Simulation summary

## TmRbO2 (R-3m, no. 166)
DFT-r2SCAN results
main Raman peak position: 374 1/cm
average electronic dielectric constant: 3.44

## Cu2CaO4 (I41/a, no. 88)
DFT-r2SCAN results
main Raman peak position: 523 1/cm
strongest Raman peak area as % of total spectral area: 43
Raman efficiency dS/dΩ of the most intense line: 2900 ×10⁻⁹ per cm per sr
Raman scattering efficiency integrated over the whole spectrum: 6900 ×10⁻⁹ per cm per sr
average electronic dielectric constant: 8.08

## CaFe2O4-type strontium yttrate
DFT-r2SCAN results
main Raman peak position: 411 1/cm
strongest Raman peak area as % of total spectral area: 12
Raman efficiency dS/dΩ of the most intense line: 23 ×10⁻⁹ per cm per sr
Raman scattering efficiency integrated over the whole spectrum: 190 ×10⁻⁹ per cm per sr
average electronic dielectric constant: 3.85